Simulation summary

We ran PBE on TiPdSi2 [Pmn2_1] and found that its volume of the unit cell (8 atoms) is 117.4 Å³ and its volume per atom is 14.68 Å³. We ran r2SCAN on NaSr2SiBr [P4mm] and found that its volume of the unit cell (Z = 1) is 217.7 Å³. We ran HSEsol on ZnAl2SeTe3 [P1] and found that its volume of the unit cell (Z = 1) is 198.1 Å³ and its volume per atom is 28.30 Å³. We ran RPBE on SrZn2 [Fd-3m] and found that its volume of the unit cell (24 atoms) is 570.9 Å³. When CuP3O8 [C2/m] is calculated with N12, the volume of the unit cell is 316.1 Å³, the number of atoms in the cell is 24 and the volume per atom is 13.17 Å³. We ran r2SCAN on silver gallium oxide [Pna2_1] and found that its volume of the unit cell (16 atoms) is 218.1 Å³ and its volume per atom is 13.63 Å³. When BiTaOF6 [P2_1] is calculated with r2SCAN, the volume of the unit cell is 288.0 Å³ and the number of formula units Z is 2. We ran r2SCAN+rVV10 on SrZnGe [P6_3/mmc] and found that its volume of the unit cell (Z = 2) is 144.4 Å³ and its volume per atom is 24.07 Å³. We ran r2SCAN on W4Ni9 [R-3m] and found that its volume of the unit cell (hexagonal axes, 39 atoms) is 464.3 Å³. We ran r2SCAN on MoFeGe [F-43m] and found that its volume of the unit cell (12 atoms) is 173.8 Å³. We ran GFN1-xTB (tight binding) on Al8P7As [F-43m] and found that its volume of the unit cell is 1373 Å³ and its number of atoms in the cell is 64. When Ra4Mg4Sb3PH4 [P3m1] is calculated with HSE06, the volume of the unit cell is 415.8 Å³, the number of atoms in the cell is 16 and the volume per atom is 25.99 Å³. We ran PET-MAD-S 1.6 (machine-learned potential) on CuInSeS [P-4] and found that its volume of the unit cell (Z = 4) is 365.2 Å³. We ran PBE+U on CdV2F12 [I-42d] and found that its volume of the unit cell is 1022 Å³ and its number of formula units Z is 4. We ran r2SCAN+rVV10 on PtPo [P63/mmc] and found that its volume of the unit cell (4 atoms) is 93.40 Å³. When Rb2HOCl [P21/m] is calculated with MACE-MPA-0 (machine-learned potential), the volume of the unit cell is 255.4 Å³ and the number of formula units Z is 2. We ran r2SCAN on NpB12H12 [P1] and found that its volume of the unit cell (Z = 4) is 933.0 Å³. We ran PBE on V6GeSe [Pm-3] and found that its volume of the unit cell is 106.5 Å³ and its number of atoms in the cell is 8. When RhPt2Ni2Al5 [P4/mmm] is calculated with r2SCAN, the volume of the unit cell (10 atoms) is 131.2 Å³ and the volume per atom is 13.12 Å³. When CaPd6In6 [Immm] is calculated with r2SCAN, the volume of the unit cell is 497.1 Å³ and the number of formula units Z is 2. We ran r2SCAN+rVV10 on TiV3NiZn [I4/mmm] and found that its volume of the unit cell is 316.7 Å³, its number of atoms in the cell is 24 and its volume per atom is 13.19 Å³. When Y6AlGaSe4 [C2/m] is calculated with PET-MAD-S 1.6 (machine-learned potential), the volume of the unit cell (24 atoms) is 608.7 Å³. When Ba5SrZrO8 [Immm] is calculated with HSE06, the volume of the unit cell (30 atoms) is 604.2 Å³. We ran r2SCAN on P2S8 [P1] and found that its volume of the unit cell is 262.8 Å³ and its number of formula units Z is 1.